Simulation summary

1. IrPtNiO₆ (0001) (P3̄1c, #163), half a plane of Ni termination above 3 O: r2SCAN mean of the two principal surface stresses (tension positive) -1.9 N/m
2. SnAl₂S₄ (010) (Cccm, #66), half a plane of Sn termination above S: r2SCAN mean of the two principal surface stresses (tension positive) 0.1 N/m
3. TaS4 (C2/c), (11-1) surface, ending in 3 S over S: r²SCAN+rVV10 mean of the two principal surface stresses (tension positive) 0.0 N/m
4. Sn2(BF4)F3 (Pnma), (100) surface, ending in 2 F over SnB, F, 2 F, F and F: r²SCAN+rVV10 mean of the two principal surface stresses (tension positive) 0.1 N/m
5. NpAsS (010) (P2₁/m, #11), NpAsS termination above NpAsS: r2SCAN mean of the two principal surface stresses (tension positive) 0.6 N/m
6. AgZnInSe3 (Cm), (010) surface, ending in AgZnInSe3 over AgZnInSe3: r²SCAN+rVV10 mean of the two principal surface stresses (tension positive) 0.5 N/m
7. FeB-type hafnium monosilicide (210), Si termination above Hf: r2SCAN mean of the two principal surface stresses (tension positive) 2.0 N/m
8. PtMg₂Sr (100) (Cmcm, #63), PtMg2Sr termination above PtMg2Sr: r2SCAN mean of the two principal surface stresses (tension positive) 0.7 N/m
9. In₃ZnPd₂La₃ (101̄0) (P6̄2m, #189), half a plane of LaZnIn termination above In: r2SCAN mean of the two principal surface stresses (tension positive) 0.9 N/m
10. CrBiO₄F (201̄) (C2/m, #12), O termination above Bi: r2SCAN mean of the two principal surface stresses (tension positive) 0.2 N/m